Simulation summary

- TaNb5Ru6 (Immm): r²SCAN absorptive part of the interband relative permittivity at 3 eV 29, absorptive part of the interband relative permittivity at 5 eV 16